{"formula": "tetragonal ClI4Pa", "sg": "I4/m", "xc": "r2SCAN shifted to the HSE06 gap with spin–orbit coupling", "refractive index n (λ → ∞)": 2.19, "high-frequency dielectric constant": 4.79, "optical constant n at 589 nm": 2.50, "long-wavelength refractive-index anisotropy": 0.331, "birefringence value (Δn) at λ = 589 nm": 0.469, "E_onset (direct absorption, α = 1/μm) [eV]": 2.21}
{"formula": "rhombohedral NiO12Pu3Rb2", "sg": "R-3m", "xc": "r2SCAN shifted to the HSE06 gap", "refractive index n (λ → ∞)": 2.27, "high-frequency dielectric constant": 5.15, "optical constant n at 589 nm": 2.56, "long-wavelength refractive-index anisotropy": 0.065, "birefringence value (Δn) at λ = 589 nm": 0.339, "E_onset (direct absorption, α = 1/μm) [eV]": 2.19}
{"formula": "SrFeF5", "sg": "P21/c", "xc": "r2SCAN+U shifted to the HSE06 gap", "refractive index n (λ → ∞)": 1.47, "high-frequency dielectric constant": 2.16, "optical constant n at 589 nm": 1.48, "long-wavelength refractive-index anisotropy": 0.018, "birefringence value (Δn) at λ = 589 nm": 0.019, "Abbe value": 49}
{"formula": "Rb3Li2GaMo4O16", "sg": "I-42d", "xc": "r2SCAN shifted to the HSE06 gap", "refractive index n (λ → ∞)": 1.83, "high-frequency dielectric constant": 3.36, "optical constant n at 589 nm": 1.87, "long-wavelength refractive-index anisotropy": 0.062, "birefringence value (Δn) at λ = 589 nm": 0.068, "Abbe value": 34}
{"formula": "tetragonal F8LaNa2Y", "sg": "I-4m2", "xc": "r2SCAN shifted to the HSE06 gap", "refractive index n (λ → ∞)": 1.47, "high-frequency dielectric constant": 2.15, "optical constant n at 589 nm": 1.47, "long-wavelength refractive-index anisotropy": 0.008, "birefringence value (Δn) at λ = 589 nm": 0.008, "Abbe value": 96}
{"formula": "tetragonal BaFS2Sc", "sg": "P4/mmm", "xc": "r2SCAN shifted to the HSE06 gap", "refractive index n (λ → ∞)": 2.27, "high-frequency dielectric constant": 5.15, "optical constant n at 589 nm": 2.42, "long-wavelength refractive-index anisotropy": 0.342, "birefringence value (Δn) at λ = 589 nm": 0.476, "E_onset (direct absorption, α = 1/μm) [eV]": 2.65}
{"formula": "rhombohedral lithium peroxide", "sg": "R3m", "xc": "r2SCAN shifted to the HSE06 gap", "refractive index n (λ → ∞)": 1.65, "high-frequency dielectric constant": 2.73, "optical constant n at 589 nm": 1.67, "long-wavelength refractive-index anisotropy": 0.369, "birefringence value (Δn) at λ = 589 nm": 0.388, "Abbe value": 43}
{"formula": "K3SmEr2O6", "sg": "C2/m", "xc": "r2SCAN shifted to the HSE06 gap", "refractive index n (λ → ∞)": 1.81, "high-frequency dielectric constant": 3.26, "optical constant n at 589 nm": 1.83, "long-wavelength refractive-index anisotropy": 0.074, "birefringence value (Δn) at λ = 589 nm": 0.079, "Abbe value": 42}
{"formula": "orthorhombic Ba3CaCuO17Si6", "sg": "Ama2", "xc": "r2SCAN shifted to the HSE06 gap", "refractive index n (λ → ∞)": 1.61, "high-frequency dielectric constant": 2.59, "optical constant n at 589 nm": 1.62, "long-wavelength refractive-index anisotropy": 0.015, "birefringence value (Δn) at λ = 589 nm": 0.018, "Abbe value": 68}
{"formula": "monoclinic Ba2H6NiO6", "sg": "P21/c", "xc": "r2SCAN+U shifted to the HSE06 gap", "refractive index n (λ → ∞)": 1.73, "high-frequency dielectric constant": 2.99, "optical constant n at 589 nm": 1.75, "long-wavelength refractive-index anisotropy": 0.008, "birefringence value (Δn) at λ = 589 nm": 0.008, "Abbe value": 52}
{"formula": "α-copper(II) pyrovanadate", "xc": "r2SCAN shifted to the HSE06 gap", "refractive index n (λ → ∞)": 2.15, "high-frequency dielectric constant": 4.62, "optical constant n at 589 nm": 2.24, "long-wavelength refractive-index anisotropy": 0.126, "birefringence value (Δn) at λ = 589 nm": 0.142, "Abbe value": 15, "experiment": "Cu2V2O7 (β, C2/c): refractive index 2.055 (at 589 nm)"}
{"formula": "trigonal Cl9Mg2PbRb3", "sg": "P-3m1", "xc": "r2SCAN shifted to the HSE06 gap with spin–orbit coupling", "refractive index n (λ → ∞)": 1.75, "high-frequency dielectric constant": 3.07, "optical constant n at 589 nm": 1.79, "long-wavelength refractive-index anisotropy": 0.015, "birefringence value (Δn) at λ = 589 nm": 0.016, "Abbe value": 28}
{"formula": "cubic CeF6Ni", "sg": "Fm-3m", "xc": "r2SCAN+U shifted to the HSE06 gap", "refractive index n (λ → ∞)": 1.56, "high-frequency dielectric constant": 2.44, "optical constant n at 589 nm": 1.61, "Abbe value": 13, "E_onset (direct absorption, α = 1/μm) [eV]": 3.37, "computed energy difference ΔE (absorption onset minus band gap) [eV]": 0.17}
{"formula": "triclinic C12H9AgN4O3", "sg": "P-1", "xc": "r2SCAN+rVV10 shifted to the HSE06 gap", "refractive index n (λ → ∞)": 1.87, "high-frequency dielectric constant": 3.48, "optical constant n at 589 nm": 1.93, "long-wavelength refractive-index anisotropy": 0.429, "birefringence value (Δn) at λ = 589 nm": 0.511, "Abbe value": 16}
{"formula": "rhombohedral FeH6Li4", "sg": "R-3c", "xc": "r2SCAN shifted to the HSE06 gap", "refractive index n (λ → ∞)": 1.89, "high-frequency dielectric constant": 3.57, "optical constant n at 589 nm": 1.94, "long-wavelength refractive-index anisotropy": 0.017, "birefringence value (Δn) at λ = 589 nm": 0.020, "Abbe value": 27}
{"formula": "orthorhombic AtEuHO", "sg": "Pnma", "xc": "r2SCAN shifted to the HSE06 gap", "refractive index n (λ → ∞)": 2.03, "high-frequency dielectric constant": 4.10, "optical constant n at 589 nm": 2.13, "long-wavelength refractive-index anisotropy": 0.045, "birefringence value (Δn) at λ = 589 nm": 0.057, "E_onset (direct absorption, α = 1/μm) [eV]": 2.76}